DFT results

Formula & Space group & System & Theory & Result & experiment \\
\hline
chalcopyrite AgGaTe₂ & - & point defect In_{Ag}, 1 in 8 & r²SCAN & lattice parameter a 6.420 angstrom; cell length c 12.25 angstrom; mean distance between the dopant and its 4 nearest neighbours 2.951 angstrom; lattice volume change on a per-atom basis 2.788 % & - \\
Au6In2Sb & C2/m & - & SevenNet-l3i5 (machine-learned potential) & enthalpy of formation -0.09 eV per atom & - \\
chalcopyrite ZnSnP2 & I-42d & at 2 GPa & r²SCAN & lattice parameter a 5.599 angstrom; cell length c 11.23 angstrom; ρ 4.643 g cm⁻³; average nearest-neighbor distance ⟨d_NN⟩ 2.393 angstrom; minimum first-shell distance around P 2.356 angstrom; longest P–neighbour distance in the first coordination sphere 2.502 angstrom & ZnSnP2 (chalcopyrite, I-42d) at ambient pressure: a = 5.652, c = 11.305 Å (298 K), density = 4.52 g/cm³ (298 K, X-ray) \\
Nb2NiS4 & Pnnm & - & HSE06 & calculated VBM–CBM gap 0.00 eV & - \\